MgS/MgSe heterojunction on a (001) MgS0.75Te0.25 substrate by HSE06 + spin-orbit coupling → conduction band offset E_c(MgSe) − E_c(MgS) -0.169 eV, valence band offset E_v(MgS) − E_v(MgSe) -0.613 eV, calculated band gap of MgS 4.32 eV, calculated band gap of MgSe 3.53 eV
GaAs/In0.8125Al0.1875P on GaAs(001) by HSE06 + spin-orbit coupling → conduction band offset E_c(In0.8125Al0.1875P) − E_c(GaAs) 0.104 eV, valence band offset E_v(GaAs) − E_v(In0.8125Al0.1875P) 0.465 eV, calculated band gap of GaAs 1.304 eV, calculated band gap of In0.8125Al0.1875P 1.874 eV
AlN/Al0.25Ga0.75N on AlN(0001) by HSE06 + spin-orbit coupling → conduction band offset E_c(Al0.25Ga0.75N) − E_c(AlN) -1.143 eV, calculated band gap of AlN 5.636 eV, calculated band gap of Al0.25Ga0.75N 3.856 eV
Zn0.1875Cd0.8125S0.9375Se0.0625/Mg0.5Hg0.5Se heterojunction on a (001) InP substrate by HSE06 + spin-orbit coupling → conduction band offset E_c(Mg0.5Hg0.5Se) − E_c(Zn0.1875Cd0.8125S0.9375Se0.0625) -0.296 eV, valence band offset E_v(Zn0.1875Cd0.8125S0.9375Se0.0625) − E_v(Mg0.5Hg0.5Se) -0.452 eV, calculated band gap of Zn0.1875Cd0.8125S0.9375Se0.0625 2.105 eV, calculated band gap of Mg0.5Hg0.5Se 1.357 eV
MgSe/Zn0.9375Mg0.0625Se0.25Te0.75 heterojunction on a (001) InP substrate by HSE06 + spin-orbit coupling → conduction band offset E_c(Zn0.9375Mg0.0625Se0.25Te0.75) − E_c(MgSe) 0.067 eV, valence band offset E_v(MgSe) − E_v(Zn0.9375Mg0.0625Se0.25Te0.75) -1.713 eV, calculated band gap of MgSe 3.524 eV, calculated band gap of Zn0.9375Mg0.0625Se0.25Te0.75 1.877 eV
AgSbO3/K0.5Ag0.5TaO3 on AgSbO3(001) by a dielectric-dependent hybrid + spin-orbit coupling (remark: this method failed a lab check: barrier for electrons) → conduction band offset E_c(K0.5Ag0.5TaO3) − E_c(AgSbO3) 2.112 eV
In0.0625Al0.1875Ga0.75As/In0.4375Al0.5Ga0.0625As heterojunction on a (001) In0.375Al0.625As substrate by HSE06 + spin-orbit coupling → conduction band offset E_c(In0.4375Al0.5Ga0.0625As) − E_c(In0.0625Al0.1875Ga0.75As) 0.129 eV, valence band offset E_v(In0.0625Al0.1875Ga0.75As) − E_v(In0.4375Al0.5Ga0.0625As) 0.263 eV, calculated band gap of In0.0625Al0.1875Ga0.75As 1.08 eV, calculated band gap of In0.4375Al0.5Ga0.0625As 1.47 eV
AlN/Ga0.5625Al0.4375N heterojunction on a (0001) GaN substrate by HSE06 + spin-orbit coupling → conduction band offset E_c(Ga0.5625Al0.4375N) − E_c(AlN) -0.857 eV, calculated band gap of AlN 5.080 eV, calculated band gap of Ga0.5625Al0.4375N 4.003 eV
Mg0.25Zn0.75Te/ZnTe heterojunction on a (001) ZnSe0.0625Te0.9375 substrate by HSE06 + spin-orbit coupling → conduction band offset E_c(ZnTe) − E_c(Mg0.25Zn0.75Te) 0.0163 eV, valence band offset E_v(Mg0.25Zn0.75Te) − E_v(ZnTe) -0.171 eV, calculated band gap of Mg0.25Zn0.75Te 2.15 eV, calculated band gap of ZnTe 1.99 eV
AlSb/Ga0.3125Al0.6875Sb heterojunction on a (001) InAs substrate by HSE06 + spin-orbit coupling → conduction band offset E_c(Ga0.3125Al0.6875Sb) − E_c(AlSb) 0.024 eV, valence band offset E_v(AlSb) − E_v(Ga0.3125Al0.6875Sb) -0.145 eV, calculated band gap of AlSb 1.419 eV, calculated band gap of Ga0.3125Al0.6875Sb 1.298 eV
Ga0.0625Al0.9375Sb/AlSb0.875As0.125 heterojunction on a (001) AlSb0.875As0.125 substrate by HSE06 + spin-orbit coupling → conduction band offset E_c(AlSb0.875As0.125) − E_c(Ga0.0625Al0.9375Sb) -0.00859 eV, valence band offset E_v(Ga0.0625Al0.9375Sb) − E_v(AlSb0.875As0.125) 0.114 eV, calculated band gap of Ga0.0625Al0.9375Sb 1.41 eV, calculated band gap of AlSb0.875As0.125 1.52 eV
Ga0.6875In0.3125As/GaP0.5As0.5 heterojunction on a (001) GaAs substrate by HSE06 + spin-orbit coupling → conduction band offset E_c(GaP0.5As0.5) − E_c(Ga0.6875In0.3125As) 0.574 eV, valence band offset E_v(Ga0.6875In0.3125As) − E_v(GaP0.5As0.5) 0.282 eV, calculated band gap of Ga0.6875In0.3125As 0.878 eV, calculated band gap of GaP0.5As0.5 1.734 eV
Ga0.4375Al0.5625As/GaAs heterojunction on a (001) GaAs substrate by HSE06 + spin-orbit coupling → conduction band offset E_c(GaAs) − E_c(Ga0.4375Al0.5625As) -0.324 eV, valence band offset E_v(Ga0.4375Al0.5625As) − E_v(GaAs) -0.328 eV, calculated band gap of Ga0.4375Al0.5625As 1.956 eV, calculated band gap of GaAs 1.304 eV
AlSb0.5As0.5/InAs heterojunction on a (001) GaSb substrate by HSE06 + spin-orbit coupling → conduction band offset E_c(InAs) − E_c(AlSb0.5As0.5) -1.071 eV, valence band offset E_v(AlSb0.5As0.5) − E_v(InAs) 0.014 eV, calculated band gap of AlSb0.5As0.5 1.320 eV, calculated band gap of InAs 0.263 eV
Ga0.9375In0.0625Sb/Ga0.9375Al0.0625Sb heterojunction on a (001) InAs substrate by HSE06 + spin-orbit coupling → conduction band offset E_c(Ga0.9375Al0.0625Sb) − E_c(Ga0.9375In0.0625Sb) 0.0843 eV, valence band offset E_v(Ga0.9375In0.0625Sb) − E_v(Ga0.9375Al0.0625Sb) 0.0511 eV, calculated band gap of Ga0.9375In0.0625Sb 0.516 eV, calculated band gap of Ga0.9375Al0.0625Sb 0.652 eV
InP/Al0.8125Ga0.1875P0.25Sb0.75 heterojunction on a (001) InP substrate by HSE06 + spin-orbit coupling → conduction band offset E_c(Al0.8125Ga0.1875P0.25Sb0.75) − E_c(InP) 0.595 eV, valence band offset E_v(InP) − E_v(Al0.8125Ga0.1875P0.25Sb0.75) -0.718 eV, calculated band gap of InP 1.384 eV, calculated band gap of Al0.8125Ga0.1875P0.25Sb0.75 1.261 eV
In0.4375Ga0.5625P/Al0.3125Ga0.6875As0.9375P0.0625 on GaAs(001) by HSE06 + spin-orbit coupling → conduction band offset E_c(Al0.3125Ga0.6875As0.9375P0.0625) − E_c(In0.4375Ga0.5625P) 0.095 eV, valence band offset E_v(In0.4375Ga0.5625P) − E_v(Al0.3125Ga0.6875As0.9375P0.0625) -0.278 eV, calculated band gap of In0.4375Ga0.5625P 1.955 eV, calculated band gap of Al0.3125Ga0.6875As0.9375P0.0625 1.772 eV
KNbO3/SrSnO3 heterojunction on a (001) SrSnO3 substrate by a dielectric-dependent hybrid + spin-orbit coupling (remark: this method failed a lab check: barrier for electrons) → conduction band offset E_c(SrSnO3) − E_c(KNbO3) 0.751 eV
Al0.6875Ga0.3125As/Al0.1875Ga0.8125As on GaAs(001) by HSE06 + spin-orbit coupling → conduction band offset E_c(Al0.1875Ga0.8125As) − E_c(Al0.6875Ga0.3125As) -0.130 eV, valence band offset E_v(Al0.6875Ga0.3125As) − E_v(Al0.1875Ga0.8125As) -0.290 eV, calculated band gap of Al0.6875Ga0.3125As 1.954 eV, calculated band gap of Al0.1875Ga0.8125As 1.534 eV
GaSb0.625As0.375/Al0.75In0.25As heterojunction on a (001) In0.28Ga0.72As substrate by HSE06 + spin-orbit coupling → conduction band offset E_c(Al0.75In0.25As) − E_c(GaSb0.625As0.375) 0.155 eV, valence band offset E_v(GaSb0.625As0.375) − E_v(Al0.75In0.25As) 1.06 eV, calculated band gap of GaSb0.625As0.375 0.708 eV, calculated band gap of Al0.75In0.25As 1.93 eV
K0.5Ag0.5SbO3/KTaO3 on K0.5Ag0.5SbO3(001) by a dielectric-dependent hybrid + spin-orbit coupling (remark: this method failed a lab check: barrier for electrons) → conduction band offset E_c(KTaO3) − E_c(K0.5Ag0.5SbO3) 2.06 eV
Ga0.375Al0.625P/AlP heterojunction on a (001) Ga0.375Al0.625P substrate by HSE06 + spin-orbit coupling → conduction band offset E_c(AlP) − E_c(Ga0.375Al0.625P) -0.228 eV, valence band offset E_v(Ga0.375Al0.625P) − E_v(AlP) 0.224 eV, calculated band gap of Ga0.375Al0.625P 2.238 eV, calculated band gap of AlP 2.234 eV
SrZrO3/BiYO3 heterojunction on a (001) BiYO3 substrate by a dielectric-dependent hybrid + spin-orbit coupling (remark: this method failed a lab check: barrier for electrons) → conduction band offset E_c(BiYO3) − E_c(SrZrO3) -0.873 eV
BiScO3/SrSn0.75Zr0.25O3 heterojunction on a (001) SrSn0.75Zr0.25O3 substrate by a dielectric-dependent hybrid + spin-orbit coupling (remark: this method failed a lab check: barrier for electrons) → conduction band offset E_c(SrSn0.75Zr0.25O3) − E_c(BiScO3) 0.609 eV
In0.375Ga0.625As0.375Sb0.625/Al0.8125In0.1875As heterojunction on a (001) InP substrate by HSE06 + spin-orbit coupling → conduction band offset E_c(Al0.8125In0.1875As) − E_c(In0.375Ga0.625As0.375Sb0.625) 0.364 eV, valence band offset E_v(In0.375Ga0.625As0.375Sb0.625) − E_v(Al0.8125In0.1875As) 1.03 eV, calculated band gap of In0.375Ga0.625As0.375Sb0.625 0.362 eV, calculated band gap of Al0.8125In0.1875As 1.75 eV
In0.4375Al0.25Ga0.3125As0.875P0.125/Al0.125In0.875P heterojunction on a (001) Al0.125In0.875P substrate by HSE06 + spin-orbit coupling → conduction band offset E_c(Al0.125In0.875P) − E_c(In0.4375Al0.25Ga0.3125As0.875P0.125) 0.126 eV, valence band offset E_v(In0.4375Al0.25Ga0.3125As0.875P0.125) − E_v(Al0.125In0.875P) 0.332 eV, calculated band gap of In0.4375Al0.25Ga0.3125As0.875P0.125 1.21 eV, calculated band gap of Al0.125In0.875P 1.67 eV
PbSn0.75Ti0.25O3/Ba0.5Pb0.5HfO3 on PbSn0.75Ti0.25O3(001) by a dielectric-dependent hybrid + spin-orbit coupling (remark: this method failed a lab check: barrier for electrons) → conduction band offset E_c(Ba0.5Pb0.5HfO3) − E_c(PbSn0.75Ti0.25O3) 0.421 eV
Ge/Si0.6875Ge0.3125 on Si0.78125Ge0.21875(110) by HSE06 + spin-orbit coupling → conduction band offset E_c(Si0.6875Ge0.3125) − E_c(Ge) -0.175 eV, valence band offset E_v(Ge) − E_v(Si0.6875Ge0.3125) 0.742 eV, calculated band gap of Ge 0.410 eV, calculated band gap of Si0.6875Ge0.3125 0.978 eV
Hg0.0625Mg0.9375S0.375Se0.625/Hg0.125Zn0.25Cd0.625S0.875Te0.125 on MgSe0.875Te0.125(001) by HSE06 + spin-orbit coupling → conduction band offset E_c(Hg0.125Zn0.25Cd0.625S0.875Te0.125) − E_c(Hg0.0625Mg0.9375S0.375Se0.625) -0.852 eV, valence band offset E_v(Hg0.0625Mg0.9375S0.375Se0.625) − E_v(Hg0.125Zn0.25Cd0.625S0.875Te0.125) -0.721 eV, calculated band gap of Hg0.0625Mg0.9375S0.375Se0.625 3.06 eV, calculated band gap of Hg0.125Zn0.25Cd0.625S0.875Te0.125 1.49 eV
Ga0.9375In0.0625Sb/In0.0625Ga0.9375As0.125Sb0.875 heterojunction on a (001) Ga0.9375In0.0625Sb substrate by HSE06 + spin-orbit coupling → conduction band offset E_c(In0.0625Ga0.9375As0.125Sb0.875) − E_c(Ga0.9375In0.0625Sb) -0.132 eV, valence band offset E_v(Ga0.9375In0.0625Sb) − E_v(In0.0625Ga0.9375As0.125Sb0.875) 0.004 eV, calculated band gap of Ga0.9375In0.0625Sb 0.478 eV, calculated band gap of In0.0625Ga0.9375As0.125Sb0.875 0.350 eV
Al0.5In0.5Sb/Ga0.5In0.5Sb heterojunction on a (001) Ga0.5In0.5Sb substrate by HSE06 + spin-orbit coupling → conduction band offset E_c(Ga0.5In0.5Sb) − E_c(Al0.5In0.5Sb) -0.568 eV, valence band offset E_v(Al0.5In0.5Sb) − E_v(Ga0.5In0.5Sb) -0.212 eV, calculated band gap of Al0.5In0.5Sb 1.021 eV, calculated band gap of Ga0.5In0.5Sb 0.241 eV
β-AlGa0.5In0.5O3/β-Ga2O3 heterojunction on a (−201) β-Ga2O3 substrate by a dielectric-dependent hybrid + spin-orbit coupling → conduction band offset E_c(β-Ga2O3) − E_c(β-AlGa0.5In0.5O3) -0.294 eV, calculated band gap of β-AlGa0.5In0.5O3 5.128 eV, calculated band gap of β-Ga2O3 5.050 eV